Computed values

HSE predicts that amorphous Si61Al39 oxynitride with 23% N (remark: a learned potential made the glass) has a calculated Eg (with band tails) of 4.720 eV.
HSE predicts that Al₂₆.₇Si₁₄.₄O₃₈.₉N₂₀ glass (remark: a learned potential made the glass) has a calculated Eg (with band tails) of 4.308 eV.
HSE gives amorphous Si80La20 oxynitride with 30% N (remark: a learned potential made the glass) a calculated Eg (with band tails) of 4.36 eV.